At the MACE-MPA-0+D3(BJ) (machine-learned potential) level, InGaTe2 in P-6m2 shows a volume of the unit cell of 253.1 Å³ and a number of formula units Z of 2.